Computed values

With r²SCAN, we obtain for orthorhombic TaV in No. 63 a volume of the unit cell of 380.2 Å³ and a number of formula units Z of 12.

Calculations on tetragonal YIrNiP2 in No. 119 with DFT-LDA yield a cell volume V (10 atoms) of 144.7 Å³.